r2SCAN+rVV10 run on B13C2(01-15)/hexagonal NbN(10-10) junction finished: separation work = 2.97 J m-2, shortest interfacial contact distance = 1.48 Å, contact potential difference Φ(film) − Φ(substrate) = -0.776 eV
r2SCAN+rVV10 run on Nb2AlC(0001)/AlInP2(112) [zincblende (110)] junction (remark: this method failed a lab check: work of separation) finished: separation work = 3.13 J m-2